DFT results

Ca2NiIrZn (Imm2) by r2SCAN meta-GGA => ε<sub>2</sub> at 3 eV excluding the intraband (Drude) term 12, ε<sub>2</sub> at 5 eV excluding the intraband (Drude) term 4.1
CoFe<sub>3</sub>Sc<sub>2</sub> (P6<sub>3</sub>/mmc) by r2SCAN meta-GGA => ε<sub>2</sub> at 3 eV excluding the intraband (Drude) term 15, ε<sub>2</sub> at 5 eV excluding the intraband (Drude) term 8.0
K<sub>9</sub>O<sub>2</sub>Br<sub>3</sub>F (P-3m1) by r²SCAN+rVV10 => ε<sub>2</sub> at 0.5 eV excluding the intraband (Drude) term 0.52, ε<sub>2</sub> at 0.75 eV excluding the intraband (Drude) term 0.10, ε<sub>2</sub> at 1 eV excluding the intraband (Drude) term 0.03, ε<sub>2</sub> at 1.25 eV excluding the intraband (Drude) term 0.04, ε<sub>2</sub> at 1.5 eV excluding the intraband (Drude) term 1.2, ε<sub>2</sub> at 2 eV excluding the intraband (Drude) term 0.02
Sr4IrGa3 (Pmm2) by r2SCAN meta-GGA => ε<sub>2</sub> at 3 eV excluding the intraband (Drude) term 7.6, ε<sub>2</sub> at 5 eV excluding the intraband (Drude) term 4.1
Zr<sub>2</sub>ScSb (Cmcm) by r2SCAN meta-GGA => ε<sub>2</sub> at 0.5 eV excluding the intraband (Drude) term 51, ε<sub>2</sub> at 0.75 eV excluding the intraband (Drude) term 42, ε<sub>2</sub> at 1 eV excluding the intraband (Drude) term 30, ε<sub>2</sub> at 1.25 eV excluding the intraband (Drude) term 24, ε<sub>2</sub> at 1.5 eV excluding the intraband (Drude) term 21, ε<sub>2</sub> at 2 eV excluding the intraband (Drude) term 14
Au<sub>5</sub>YLa<sub>4</sub> (P4/mmm) by r2SCAN meta-GGA => ε<sub>2</sub> at 0.5 eV excluding the intraband (Drude) term 44, ε<sub>2</sub> at 0.75 eV excluding the intraband (Drude) term 32, ε<sub>2</sub> at 1 eV excluding the intraband (Drude) term 28, ε<sub>2</sub> at 1.25 eV excluding the intraband (Drude) term 19, ε<sub>2</sub> at 1.5 eV excluding the intraband (Drude) term 13, ε<sub>2</sub> at 2 eV excluding the intraband (Drude) term 16
Tl<sub>9</sub>Pd<sub>13</sub> (P-3m1) by r2SCAN meta-GGA => ε<sub>2</sub> at 0.5 eV excluding the intraband (Drude) term 116, ε<sub>2</sub> at 0.75 eV excluding the intraband (Drude) term 69, ε<sub>2</sub> at 1 eV excluding the intraband (Drude) term 43, ε<sub>2</sub> at 1.25 eV excluding the intraband (Drude) term 28, ε<sub>2</sub> at 1.5 eV excluding the intraband (Drude) term 22, ε<sub>2</sub> at 2 eV excluding the intraband (Drude) term 16
WN (Cm) by r2SCAN meta-GGA => ε<sub>2</sub> at 0.5 eV excluding the intraband (Drude) term 15, ε<sub>2</sub> at 0.75 eV excluding the intraband (Drude) term 12, ε<sub>2</sub> at 1 eV excluding the intraband (Drude) term 12, ε<sub>2</sub> at 1.25 eV excluding the intraband (Drude) term 16, ε<sub>2</sub> at 1.5 eV excluding the intraband (Drude) term 13, ε<sub>2</sub> at 2 eV excluding the intraband (Drude) term 12
VW3Cr2 (P4/mmm) by r2SCAN meta-GGA => ε<sub>2</sub> at 0.5 eV excluding the intraband (Drude) term 31, ε<sub>2</sub> at 0.75 eV excluding the intraband (Drude) term 40, ε<sub>2</sub> at 1 eV excluding the intraband (Drude) term 48, ε<sub>2</sub> at 1.25 eV excluding the intraband (Drude) term 40, ε<sub>2</sub> at 1.5 eV excluding the intraband (Drude) term 31, ε<sub>2</sub> at 2 eV excluding the intraband (Drude) term 28
Bi<sub>12</sub>Pt<sub>4</sub>La (Im-3) by r²SCAN+rVV10 => ε<sub>2</sub> at 3 eV excluding the intraband (Drude) term 13, ε<sub>2</sub> at 5 eV excluding the intraband (Drude) term 6.1
ScBC (P6<sub>3</sub>/mmc) by r2SCAN meta-GGA => ε<sub>2</sub> at 0.5 eV excluding the intraband (Drude) term 37, ε<sub>2</sub> at 0.75 eV excluding the intraband (Drude) term 36, ε<sub>2</sub> at 1 eV excluding the intraband (Drude) term 31, ε<sub>2</sub> at 1.25 eV excluding the intraband (Drude) term 25, ε<sub>2</sub> at 1.5 eV excluding the intraband (Drude) term 22, ε<sub>2</sub> at 2 eV excluding the intraband (Drude) term 18
InHgNa (P-6m2) by r2SCAN meta-GGA => ε<sub>2</sub> at 3 eV excluding the intraband (Drude) term 7.1, ε<sub>2</sub> at 5 eV excluding the intraband (Drude) term 2.5